Simulation summary

| crystal | space group | functional | result |
|---|---|---|---|
| orthorhombic SrAu₂Al₄ | Pnma | r2SCAN | field gradient Vzz (Sr) 2.13 ×10²¹ V/m²; field gradient's asymmetry (Sr) 0.46; quadrupole coupling size (Sr) 15.7 MHz; highest NQR line (Sr) 2.58 MHz |
| orthorhombic CuUSn₂S₅ | Cmc2₁ | r²SCAN+rVV10 | field gradient Vzz (Cu) -3.91 ×10²¹ V/m²; field gradient's asymmetry (Cu) 0.81; quadrupole coupling size (Cu) 20.8 MHz; highest NQR line (Cu) 11.5 MHz |
| orthorhombic K₂ScRuO₆ | Amm2 | r2SCAN | volume 15.5 Å³/atom |
| monoclinic PbTcF₆ | C2/m | r2SCAN | energy above hull 0.0 meV/atom; cohesive energy 4.31 eV/atom; density 4.72 g/cm³; formation energy with spin-orbit coupling -2.463 eV/atom |